Simulation summary

r2SCAN+rVV10 with HSE06 band edges predicts that the In4Te3(010)/PbSe(100) heterojunction has a valence band step from PbSe to In4Te3 of 0.242 eV. r2SCAN+rVV10 with HSE06 band edges predicts that P-3m1 Rb2PtC2(10-10) on Cmcm La3TaO7(100) has a valence band step from La3TaO7 to Rb2PtC2 of 1.73 eV and a conduction band step from La3TaO7 to Rb2PtC2 of -1.71 eV. r2SCAN+rVV10 with HSE06 band edges gives the LaYO3(100)/Ca3PN(110) heterojunction a valence band step from Ca3PN to LaYO3 of -3.59 eV and a conduction band step from Ca3PN to LaYO3 of 1.15 eV. r2SCAN+rVV10 with HSE06 band edges predicts that the InGaO3(0001)/Ho2O2Se(0001) heterojunction (remark: 4f levels left out) has a valence band step from Ho2O2Se to InGaO3 of -2.57 eV and a conduction band step from Ho2O2Se to InGaO3 of -2.23 eV. r2SCAN+rVV10 with HSE06 band edges predicts that the SnF4(001)/Cu2CdSnTe4(001) heterojunction has a valence band step from Cu2CdSnTe4 to SnF4 of -5.88 eV and a conduction band step from Cu2CdSnTe4 to SnF4 of -0.849 eV. r2SCAN+rVV10 with dielectric-dependent hybrid r2SCAN band edges predicts that the CdSnP2(101)/AgInS2(101) heterojunction, coincidence cell 2 (remark: this method missed its lab check) has a valence band step from AgInS2 to CdSnP2 of 0.62 eV and a conduction band step from AgInS2 to CdSnP2 of 0.15 eV. r2SCAN+rVV10 with HSE06 band edges gives the cubic GeTe(100)/MoSe2(0001) heterojunction a valence band step from MoSe2 to GeTe of 0.948 eV and a conduction band step from MoSe2 to GeTe of -0.172 eV. r2SCAN+rVV10 with HSE06 band edges gives the monoclinic HfO2(11-1)/AgInO2(01-12) heterojunction a valence band step from AgInO2 to HfO2 of -1.09 eV and a conduction band step from AgInO2 to HfO2 of 2.96 eV. r2SCAN+rVV10 with HSE06 band edges predicts that the PdS2(001)/tetragonal BaTiO3(100) heterojunction has a valence band step from BaTiO3 to PdS2 of 1.42 eV and a conduction band step from BaTiO3 to PdS2 of -0.96 eV. r2SCAN+rVV10 with HSE06 band edges predicts that the SrO2(001)/Sc2S3(001) heterojunction has a valence band step from Sc2S3 to SrO2 of -1.61 eV and a conduction band step from Sc2S3 to SrO2 of 1.17 eV. r2SCAN+rVV10 with dielectric-dependent hybrid r2SCAN band edges gives the AgGaSe2(103)/AgAlSe2(103) heterojunction, coincidence cell 4 (remark: not checked against measurements) a valence band step from AgAlSe2 to AgGaSe2 of 0.39 eV and a conduction band step from AgAlSe2 to AgGaSe2 of -0.79 eV. r2SCAN+rVV10 with HSE06 band edges predicts that the hexagonal BN(0001)/BaMg2As2(0001) heterojunction, coincidence cell 3 has a valence band step from BaMg2As2 to BN of -2.76 eV and a conduction band step from BaMg2As2 to BN of 1.18 eV.